| formula | symmetry | theory | plasmonic quality −ε1/ε2 at 633 nm | sunlight absorbed by an opaque piece [%] | daylight through a 10 nm film [%] | width of hyperbolic range [eV] | mean interband ε2 from 800 to 2500 nm |
|---|---|---|---|---|---|---|---|
| Ac4Ir2S | R-3m | r2SCAN+rVV10 | 0.17 | 51 | 47 | 0.00 | 35 |